Computed values

| crystal | symmetry | theory | result |
|---|---|---|---|
| Cu10ScY | #47 | r2SCAN meta-GGA | zz component of the Y electric-field-gradient tensor in its principal axis system 6.57 ×10²¹ V/m²; η_Q(Y) 0.03; zz component of the Sc electric-field-gradient tensor in its principal axis system 3.87 ×10²¹ V/m²; η_Q(Sc) 0.08; magnitude of the Sc quadrupole coupling constant 20.6 MHz; highest Sc NQR frequency 4.41 MHz |
| BiCa2K3O6 | #12 | r2SCAN meta-GGA | zz component of the Ca electric-field-gradient tensor in its principal axis system 3.26 ×10²¹ V/m²; η_Q(Ca) 0.03; magnitude of the Ca quadrupole coupling constant 3.21 MHz; highest Ca NQR frequency 0.688 MHz; zz component of the Bi electric-field-gradient tensor in its principal axis system 6.25 ×10²¹ V/m²; η_Q(Bi) 0.08 |
| Pt3Ni4Mo | #71 | r2SCAN meta-GGA | zz component of the Mo electric-field-gradient tensor in its principal axis system -1.86 ×10²¹ V/m²; magnitude of the Mo quadrupole coupling constant 0.992 MHz; highest Mo NQR frequency 0.272 MHz |
| C8H24Cl6N2Re | #225 | r2SCAN+rVV10 | zz component of the N electric-field-gradient tensor in its principal axis system 0.00 ×10²¹ V/m²; zz component of the H electric-field-gradient tensor in its principal axis system 2.64 ×10²¹ V/m²; η_Q(H) 0.09; magnitude of the H quadrupole coupling constant 0.183 MHz; highest H NQR frequency 0.141 MHz; zz component of the Re electric-field-gradient tensor in its principal axis system 0.00 ×10²¹ V/m² |
| Au3AgLa2Si4 | #115 | r2SCAN meta-GGA | zz component of the La electric-field-gradient tensor in its principal axis system 3.76 ×10²¹ V/m²; η_Q(La) 0.00; magnitude of the La quadrupole coupling constant 18.7 MHz; highest La NQR frequency 4.01 MHz; zz component of the Ag electric-field-gradient tensor in its principal axis system -5.30 ×10²¹ V/m²; η_Q(Ag) 0.00 |
| In4AgRh5 | #123 | r2SCAN meta-GGA | zz component of the Ag electric-field-gradient tensor in its principal axis system 0.70 ×10²¹ V/m²; η_Q(Ag) 0.00 |
| Co2ScGeC | #63 | r2SCAN meta-GGA | zz component of the Sc electric-field-gradient tensor in its principal axis system 1.50 ×10²¹ V/m²; η_Q(Sc) 0.36; magnitude of the Sc quadrupole coupling constant 8.01 MHz; highest Sc NQR frequency 1.69 MHz; zz component of the Co electric-field-gradient tensor in its principal axis system 4.49 ×10²¹ V/m²; η_Q(Co) 0.05 |
| NbLiO2 | #194 | r2SCAN meta-GGA | zz component of the Li electric-field-gradient tensor in its principal axis system 0.032 ×10²¹ V/m²; η_Q(Li) 0.00; magnitude of the Li quadrupole coupling constant 0.031 MHz; highest Li NQR frequency 0.016 MHz; zz component of the Nb electric-field-gradient tensor in its principal axis system 3.26 ×10²¹ V/m²; η_Q(Nb) 0.00 |
| La6Ag2C | P21/c | r2SCAN meta-GGA | zz component of the Ag electric-field-gradient tensor in its principal axis system 6.66 ×10²¹ V/m²; η_Q(Ag) 0.17; zz component of the C electric-field-gradient tensor in its principal axis system 0.22 ×10²¹ V/m²; η_Q(C) 0.66 |
| Ba3Ga2SnO8 | P-3m1 | r2SCAN meta-GGA | zz component of the Ga electric-field-gradient tensor in its principal axis system -10.1 ×10²¹ V/m²; η_Q(Ga) 0.00; magnitude of the Ga quadrupole coupling constant 41.7 MHz; highest Ga NQR frequency 20.8 MHz; zz component of the Sn electric-field-gradient tensor in its principal axis system -1.15 ×10²¹ V/m²; η_Q(Sn) 0.00 |
| C12H12N2S2 | P21/c | r2SCAN+rVV10 | zz component of the N electric-field-gradient tensor in its principal axis system -9.16 ×10²¹ V/m²; η_Q(N) 0.16; magnitude of the N quadrupole coupling constant 4.53 MHz; highest N NQR frequency 3.58 MHz; zz component of the S electric-field-gradient tensor in its principal axis system -22.0 ×10²¹ V/m²; η_Q(S) 0.84 |
| AlTc2Pa | #123 | r2SCAN meta-GGA | zz component of the Tc electric-field-gradient tensor in its principal axis system -11.0 ×10²¹ V/m²; η_Q(Tc) 0.14; magnitude of the Tc quadrupole coupling constant 34.4 MHz; highest Tc NQR frequency 5.73 MHz; zz component of the Al electric-field-gradient tensor in its principal axis system 1.02 ×10²¹ V/m²; η_Q(Al) 0.00 |
| Co2ZnAgF8 | #65 | r2SCAN+U | zz component of the Co electric-field-gradient tensor in its principal axis system -9.12 ×10²¹ V/m²; η_Q(Co) 0.40; magnitude of the Co quadrupole coupling constant 92.6 MHz; highest Co NQR frequency 19.5 MHz |
| Zr4CNS2 | #164 | r2SCAN meta-GGA | zz component of the C electric-field-gradient tensor in its principal axis system 0.45 ×10²¹ V/m²; η_Q(C) 0.00; zz component of the N electric-field-gradient tensor in its principal axis system 0.06 ×10²¹ V/m²; η_Q(N) 0.00; magnitude of the N quadrupole coupling constant 0.031 MHz; highest N NQR frequency 0.023 MHz |
| C21H14ClNO | #2 | r2SCAN+rVV10 | zz component of the O electric-field-gradient tensor in its principal axis system -14.2 ×10²¹ V/m²; η_Q(O) 0.24; magnitude of the O quadrupole coupling constant 8.81 MHz; highest O NQR frequency 2.61 MHz; zz component of the N electric-field-gradient tensor in its principal axis system -8.04 ×10²¹ V/m²; η_Q(N) 0.13 |
| RbBaNpS4 | I4mm | r2SCAN+rVV10 | zz component of the Rb electric-field-gradient tensor in its principal axis system -0.91 ×10²¹ V/m²; η_Q(Rb) 0.07; magnitude of the Rb quadrupole coupling constant 2.95 MHz; highest Rb NQR frequency 1.48 MHz; zz component of the Ba electric-field-gradient tensor in its principal axis system -4.48 ×10²¹ V/m²; η_Q(Ba) 0.04 |
| Ga4ZnAu3Ba2 | #115 | r2SCAN meta-GGA | zz component of the Ba electric-field-gradient tensor in its principal axis system 3.24 ×10²¹ V/m²; η_Q(Ba) 0.12; magnitude of the Ba quadrupole coupling constant 18.5 MHz; highest Ba NQR frequency 9.28 MHz; zz component of the Zn electric-field-gradient tensor in its principal axis system -1.05 ×10²¹ V/m²; η_Q(Zn) 0.00 |
| CaNiGa4 | Cmcm | r2SCAN meta-GGA | zz component of the Ca electric-field-gradient tensor in its principal axis system 1.79 ×10²¹ V/m²; η_Q(Ca) 0.10; magnitude of the Ca quadrupole coupling constant 1.77 MHz; highest Ca NQR frequency 0.378 MHz; zz component of the Ni electric-field-gradient tensor in its principal axis system -1.44 ×10²¹ V/m²; η_Q(Ni) 0.30 |
| C15H17NO4 | #4 | r2SCAN+rVV10 | zz component of the N electric-field-gradient tensor in its principal axis system -13.2 ×10²¹ V/m²; η_Q(N) 0.04; magnitude of the N quadrupole coupling constant 6.54 MHz; highest N NQR frequency 4.98 MHz |
| Hf4ScP5 | #166 | r2SCAN meta-GGA | zz component of the Sc electric-field-gradient tensor in its principal axis system 0.40 ×10²¹ V/m²; η_Q(Sc) 0.00; magnitude of the Sc quadrupole coupling constant 2.13 MHz; highest Sc NQR frequency 0.457 MHz |
| CrZrSi | #139 | r2SCAN meta-GGA | zz component of the Zr electric-field-gradient tensor in its principal axis system -1.43 ×10²¹ V/m²; η_Q(Zr) 0.00; magnitude of the Zr quadrupole coupling constant 6.07 MHz; highest Zr NQR frequency 1.82 MHz; zz component of the Cr electric-field-gradient tensor in its principal axis system -0.14 ×10²¹ V/m²; η_Q(Cr) 0.64 |
| Mg2Al3VS8 | R-3m | r2SCAN meta-GGA | zz component of the Mg electric-field-gradient tensor in its principal axis system 0.121 ×10²¹ V/m²; η_Q(Mg) 0.43; magnitude of the Mg quadrupole coupling constant 0.584 MHz; highest Mg NQR frequency 0.170 MHz; zz component of the Al electric-field-gradient tensor in its principal axis system -0.40 ×10²¹ V/m²; η_Q(Al) 0.66 |
| CuMg2Ca | #129 | r2SCAN meta-GGA | zz component of the Ca electric-field-gradient tensor in its principal axis system 1.71 ×10²¹ V/m²; η_Q(Ca) 0.00; magnitude of the Ca quadrupole coupling constant 1.69 MHz; highest Ca NQR frequency 0.361 MHz; zz component of the Cu electric-field-gradient tensor in its principal axis system -1.86 ×10²¹ V/m²; η_Q(Cu) 0.00 |
| Rh4TiLa2Sb3 | #115 | r2SCAN meta-GGA | zz component of the La electric-field-gradient tensor in its principal axis system 3.90 ×10²¹ V/m²; η_Q(La) 0.66; magnitude of the La quadrupole coupling constant 19.4 MHz; highest La NQR frequency 3.97 MHz; zz component of the Ti electric-field-gradient tensor in its principal axis system 1.18 ×10²¹ V/m²; η_Q(Ti) 0.00 |